We ran r2SCAN on SrCa3S4 (P4/mmm) (+1.5% uniaxial strain along [110]) and found that its lowest zone-center optical phonon frequency (negative if imaginary) is 74.50 1/cm, its average ε_∞ is 4.483 and its isotropically averaged refractive index n(λ → ∞) is 2.117. When a BaAu2S2(001) slab (I41/amd) (terminated by a half-occupied layer of Au over BaS2) is calculated with r2SCAN+rVV10, the γ_surf is 0.65 J/m². We ran MACE-MPA-0 (machine-learned potential) on Sr2SnMg2Se5 (I4mm) and found that its atomic volume is 27.2 Å³ per atom. When hexagonal close-packed Ir is calculated with r2SCAN, the optical reflectivity R at 450 nm is 70 %, the optical reflectivity R at 550 nm is 66 %, the optical reflectivity R at 633 nm is 64 % and the optical reflectivity R at 650 nm is 65 %. When Fe-57 Mossbauer data on C16H12FeN8 (C2/c) is calculated with r2SCAN+rVV10, the isomer shift (IS) at the Fe site relative to α-Fe is 0.35 mm/s, the Fe quadrupole splitting is 0.61 mm/s, the Fe-site V_zz is 3.32 ×10²¹ V/m² and the EFG asymmetry parameter η at the Fe site is 0.82. When La2ScTiS6 (P21/c) is calculated with r2SCAN shifted to the HSE06 gap, the calculated absorption onset relative to the band gap is 0.05 eV, the photon energy at which the direct absorption coefficient reaches 10 μm⁻¹ is 2.03 eV, the α at 589 nm (direct transitions only) is 13 per μm and the ideal solar conversion efficiency of a 0.5 micron thick PV cell without phonon-assisted absorption is 22.6 %. We ran r2SCAN on La3Ag5Al6 (Pmmn) and found that its electronic density of states at the Fermi level N(E_F) is 0.50 per eV per atom. We ran GFN1-xTB (tight binding) on wurtzite InP (P63mc) (-2.4% biaxial strain in the (11-20) plane) and found that its strain energy is 11.11 meV/atom and its average in-plane normal stress (+ tensile, − compressive) is -2.759 GPa. When GdTa3O9 (C2/m) (at a temperature of 600 K) is calculated with r2SCAN, the cubic anharmonicity of the forces at classical thermal amplitudes as a percentage of the harmonic term is 17, the 4ph percentage of the scattering rate of heat-carrying modes is 9 and the Wigner coherence term as a percentage of total κ_L is 36. We ran AM05 on a neutral Al antisite on the Cu site (Al_Cu) in PtAgCuAl3 (Pmm2) (24-atom supercell) and found that its density of states within about 0.4 eV of the Fermi energy is 0.377 states/eV per atom. When YTe (P-6m2) is calculated with HSE06, the density of states within about 0.2 eV of the Fermi energy is 1.168 states/eV per atom and the Fermi velocity averaged over the Fermi surface is 3.186 10⁵ m/s. We ran r2SCAN+rVV10 on ScGaTe2 (R-3m) and found that its optical reflectivity R at 450 nm is 49 %, its optical reflectivity R at 550 nm is 48 %, its optical reflectivity R at 633 nm is 46 % and its optical reflectivity R at 650 nm is 45 %. When Y2Mg2Ag (I4/mmm) is calculated with r2SCAN, the occupation n_4d per Y atom is 2.3, the DOS-weighted average of E − E_F over occupied Y 4d states is -1.56 eV, the occupation n_4d per Ag atom is 9.7 and the DOS-weighted average of E − E_F over occupied Ag 4d states is -5.34 eV. When Sr2Pt2Cd (Immm) is calculated with r2SCAN+rVV10, the mass per unit volume is 9.20 g/cm³, the ΔE vs. competing phases is -7 meV/atom, the E_coh per atom is 4.27 eV atom⁻¹ and the DOS at the Fermi level is 0.45 per eV per atom. We ran TASK on VW3S3Se5 (P3m1) and found that its net magnetic moment μ is 0.08 Bohr magnetons per atom. We ran r2SCAN on Pd5AgSi (P4/mmm) and found that its formation energy per atom is -0.35 eV atom⁻¹. We ran r2SCAN on NaCaLuH6 (P-6) and found that its calculated direct band gap is 4.10 eV. When Cu2CoFe3(PO4)6 (R3) is calculated with HSE06, the largest unsigned sphere-projected magnetic moment among iron sites is 4.00 μB, the largest unsigned sphere-projected magnetic moment among cobalt sites is 3.11 μB and the largest unsigned sphere-projected magnetic moment among copper sites is 1.04 μB. When Li2InRhO4 (P2/m) is calculated with r2SCAN, the energy offset between the first and second valence bands is 0.52 eV. When half-Heusler TiCoSb is calculated with r2SCAN, the NLO coefficient d_powder is 19.8 pm/V, the maximum SHG coefficient d for parallel pump and harmonic polarizations is 27.1 pm/V, the optical refractive index is 4.294 and the Miller's delta is 0.004 pm/V. We ran r2SCAN on Pb3ZrTi2O9 (Cm) and found that its shear modulus of elasticity is 39.9 GPa, its elastic modulus is 104 GPa, its Poisson's ratio is 0.30, its mass per unit volume is 7.83 g/cm³, its bulk modulus under hydrostatic loading is 60.9 GPa and its universal elastic anisotropy index is 6.3. We ran r2SCAN+rVV10 on C2/m Nb2Se(100) on F-43m GaAs(110) and found that its d_min (film–substrate) is 2.62 Å and its dipole-induced potential shift at the interface is -0.590 eV. When Mg4Rh2SnGe (P-6m2) is calculated with r2SCAN, the ⟨V_Bader⟩(Mg) is 6.7 Å^3, the ⟨V_Bader⟩(Rh) is 34.1 Å^3, the ⟨V_Bader⟩(Sn) is 26.7 Å^3 and the ⟨V_Bader⟩(Ge) is 24.6 Å^3. Experiment gives AlPO4 (berlinite, P3121) a density of 2.65 g/cm³. When AlPO4 (C2/c) is calculated with r2SCAN, the energy above the hull (EAH) is 23 meV/atom, the E_coh per atom is 5.89 eV atom⁻¹ and the mass per unit volume is 1.48 g/cm³.